Simulation summary

[r2SCAN + spin-orbit coupling] Li2MnBr6 (P-31m, No. 162): spin magnetization = 0.15 T